Simulation summary

formula & space group & theory & result \\
\hline
B19 VPt & Pmma & r²SCAN & unit-cell volume 56.20 Å³; number of atoms in the cell 4 \\
F$_{6}$LaLu & P2/m & SevenNet-l3i5 (machine-learned potential) & unit-cell volume 127.1 Å³; number of atoms in the cell 8; volume per atom 15.89 Å³ \\
SnSiO4 & P21 & MACE-MPA-0 (machine-learned potential) & unit-cell volume 215.3 Å³; number of atoms in the cell 12; volume per atom 17.94 Å³ \\
Mn2Fe2PdNi3 & P4/mmm & PET-OMat-S (machine-learned potential) & unit-cell volume 99.10 Å³; number of atoms in the cell 8 \\
Ag$_{3}$LaZr$_{2}$ & P4/mmm & PBEsol & unit-cell volume (6 atoms) 129.4 Å³ \\
GaGeN$_{2}$ & P6$_{3}$/mmc & PBEsol & unit-cell volume 94.38 Å³; number of atoms in the cell 8 \\
TaTiW & P3m1 & r2SCAN+D3(BJ) & unit-cell volume (Z = 1) 49.60 Å³ \\
zinc-blende indium(III) phosphide & F$\bar{4}$3m & PET-OMAD-S+D3(BJ) (machine-learned potential) & unit-cell volume (Z = 4) 197.5 Å³ \\
MgNb$_{2}$S$_{4}$ & Pnnm & PET-MAD-S 1.6+D3(BJ) (machine-learned potential) & unit-cell volume (Z = 2) 249.0 Å³; volume per atom 17.79 Å³ \\
AgAlCd$_{2}$Te$_{4}$ & I$\bar{4}$2m & r2SCAN+rVV10 & unit-cell volume 517.9 Å³; number of formula units Z 2 \\
3C-carborundum & - & Tersoff (force field) & unit-cell volume (8 atoms) 82.84 Å³ \\
low-temperature phase manganese bismuthide & P6$_{3}$/mmc & r²SCAN & unit-cell volume (4 atoms) 97.28 Å³; volume per atom 24.32 Å³ \\
AuSnSr & C2/m & r²SCAN & unit-cell volume (Z = 4) 319.1 Å³ \\
NaBa2Cd2Bi4 & Cmce & r²SCAN & unit-cell volume 1190 Å³; number of formula units Z 4 \\
GaIn$_{2}$PtZr$_{4}$ & I4/mmm & r²SCAN & unit-cell volume 645.7 Å³; number of atoms in the cell 32; volume per atom 20.18 Å³ \\
Cd$_{3}$Se$_{2}$SnTe$_{2}$ & Fmm2 & PBEsol & unit-cell volume (32 atoms) 820.6 Å³ \\
Al$_{2}$Li$_{2}$SeTe$_{3}$ & C2 & PBEsol & unit-cell volume 442.9 Å³; number of formula units Z 2 \\
LaYNi4In2 & P-6m2 & PBEsol & unit-cell volume 144.7 Å³; number of formula units Z 1 \\
Sc$_{3}$Te$_{4}$ & R3m & r2SCAN+rVV10 & unit-cell volume (hexagonal axes) 603.3 Å³; number of atoms in the cell 21; volume per atom 28.73 Å³ \\
B$_{2}$Rh$_{2}$Ta & P3$_{1}$ & PBE & unit-cell volume (15 atoms) 184.8 Å³ \\
Cl$_{4}$Cs$_{2}$Yb & I4/mmm & PBEsol & unit-cell volume (14 atoms) 471.7 Å³; volume per atom 33.69 Å³ \\
ferberite (FeWO4) & P2/c & r²SCAN & unit-cell volume 132.3 Å³; number of formula units Z 2 \\
ordered AgGaSe₀.₅S₀.₅Te & C2 & r2SCAN+SOC & unit-cell volume (16 atoms) 425.4 Å³ \\
Be$_{2}$SeTe & I$\bar{4}$2d & PBEsol & unit-cell volume 309.1 Å³; number of formula units Z 4; volume per atom 19.32 Å³ \\